crystal & space group & method & result \\
\hline
TaO2F & P42/mmc & PBEsol & cell volume (8 atoms) 120.0 Å³ \\
LaZnAs$_{2}$ & P4/nmm & r2SCAN & cell volume (8 atoms) 178.4 Å³; volume per atom 22.30 Å³ \\
3C-GaP & - & GFN1-xTB (tight binding) & cell volume (8 atoms) 180.2 Å³ \\
NaLiAgBi & F-43m & r2SCAN & cell volume (Z = 4) 341.6 Å³ \\
K3GdCl6 & R-3 & r²SCAN+rVV10 & cell volume (hexagonal axes, 30 atoms) 966.3 Å³ \\
SrZnInCdGa & C2 & r²SCAN+rVV10+SOC & cell volume 232.4 Å³; number of atoms in the cell 10; volume per atom 23.24 Å³ \\
In$_{3}$GaTeSeS$_{2}$ & Cm & PET-OMat-S+D3(BJ) (machine-learned potential) & cell volume 453.8 Å³; number of atoms in the cell 16 \\
RhGeTe & Pbca & PET-OMat-S (machine-learned potential) & cell volume (24 atoms) 485.6 Å³ \\
In$_{5}$F$_{12}$ & Im-3 & r²SCAN+rVV10 & cell volume (34 atoms) 588.9 Å³ \\
HfSeTe & F-43m & MACE-MPA-0 (machine-learned potential) & cell volume (48 atoms) 1444 Å³ \\
Au$_{2}$Al$_{2}$Se$_{3}$S & P1 & r2SCAN & cell volume 169.3 Å³; number of atoms in the cell 8 \\
HfZn$_{3}$Al$_{3}$ & R-3m & r²SCAN+SOC & cell volume (hexagonal axes) 374.9 Å³; number of atoms in the cell 21 \\